DFT results

Compound & Space group & Functional & Electric field gradient (EFG) Vzz at scandium nuclei [×10²¹ V/m²] & EFG asymmetry (Sc) & Modulus of the scandium nuclear quadrupole coupling e²Qq/h [MHz] & Highest nuclear quadrupole resonance frequency of scandium [MHz] \\
\hline
monoclinic Sc2Pt2Zn3 & C2/m & r2SCAN meta-GGA & -2.49 & 0.30 & 13.3 & 2.82 \\